Computed values

With r²SCAN with HSE06 band edges, we obtain for a selenium-site vacancy in Cu2S3SeSnZn (P1, triclinic) (growth conditions most conducive to defect formation) (remark: further charges may be stable) a defect formation energy E^f for a mid-gap Fermi level of 1.11 eV.

Calculations on nitrogen replacing arsenic in cadmium diarsenide (I4_122, tetragonal) (growth conditions most conducive to defect formation) with r²SCAN+rVV10 with HSE06 band edges yield a defect formation energy E^f for a mid-gap Fermi level of 2.54 eV.

Calculations on the selenium self-interstitial in SbSe3Y (P2_1/m, monoclinic) (growth conditions most conducive to defect formation) with r²SCAN+rVV10 with HSE06 band edges (remark: further charges may be stable) yield a defect formation energy E^f for a mid-gap Fermi level of 1.07 eV.

With r²SCAN+rVV10 with HSE06 band edges, we obtain for Cs on K's site in CsKZrS3 (C2/c) (in the growth that favours it most) (remark: further charges may be stable) a defect formation energy E^f for a mid-gap Fermi level of 0.46 eV.

With r²SCAN+rVV10 with HSE06 band edges, we obtain for a mercury-site vacancy in CdHgSeTe (R3m, rhombohedral) (growth conditions most conducive to defect formation) (remark: further charges may be stable) a defect formation energy E^f for a mid-gap Fermi level of 0.97 eV.

Calculations on Dy on Cu's site in BaCuScTe2Se (Cmcm) (in the growth that favours it most) with r²SCAN+rVV10 with HSE06 band edges (remark: further charges may be stable) yield a defect formation energy E^f for a mid-gap Fermi level of 2.44 eV.

With r²SCAN with HSE06 band edges, we obtain for sulfur replacing nitrogen in rock-salt yttrium nitride (growth conditions most conducive to defect formation) (remark: further charges may be stable) a defect formation energy E^f for a mid-gap Fermi level of -0.14 eV.

With r²SCAN+rVV10 with HSE06 band edges, we obtain for magnesium replacing indium in In2SSe2 (I4_1md, tetragonal) (growth conditions most conducive to defect formation) (remark: further charges may be stable) a defect formation energy E^f for a mid-gap Fermi level of 0.96 eV.

Calculations on Na on K's site in KPO3 (P21/c) (site 4e at 0.23 0.08 0.88, in the growth that favours it most) with r²SCAN with HSE06 band edges yield a defect formation energy E^f for a mid-gap Fermi level of 0.06 eV.

With r²SCAN with HSE06 band edges, we obtain for an oxygen-site vacancy in ordered inverse spinel zinc orthotitanate (Wyckoff position 8d at (0.02, 0.26, 0.25), chemical potential limit that minimizes the defect formation energy) (remark: further charges may be stable) a defect formation energy E^f for a mid-gap Fermi level of -0.03 eV.

With r²SCAN with HSE06 band edges, we obtain for a phosphorus antisite on the germanium site in chalcopyrite cadmium germanium phosphide (I-42d, tetragonal) (growth conditions most conducive to defect formation) a defect formation energy E^f for a mid-gap Fermi level of 0.84 eV.

Calculations on magnesium replacing aluminum in lanthanum aluminate (Cmcm, orthorhombic) (4c site at fractional coordinates (0, 0.41, 0.25), growth optimized for forming this defect) with r²SCAN with HSE06 band edges (remark: further charges may be stable) yield a defect formation energy E^f for a mid-gap Fermi level of 0.26 eV.

Calculations on a selenium-site vacancy in MoS4Se2W2 (P-6m2, hexagonal) (growth conditions most conducive to defect formation) with r²SCAN+rVV10 with HSE06 band edges yield a defect formation energy E^f for a mid-gap Fermi level of 1.54 eV.

Calculations on a magnesium antisite on the cadmium site in As4CdGe2Mg (I-4, tetragonal) (growth conditions most conducive to defect formation) with r²SCAN+rVV10 with HSE06 band edges yield a defect formation energy E^f for a mid-gap Fermi level of 0.03 eV.

With r²SCAN+rVV10 with HSE06 band edges, we obtain for a germanium-site vacancy in cesium hexachlorogermanate (Fm-3m, cubic) (growth conditions most conducive to defect formation) a defect formation energy E^f for a mid-gap Fermi level of 5.14 eV.

With r²SCAN with HSE06 band edges, we obtain for an indium-site vacancy in CuIn2PS2 (I-4m2, tetragonal) (growth conditions most conducive to defect formation) (remark: further charges may be stable) a defect formation energy E^f for a mid-gap Fermi level of 3.16 eV.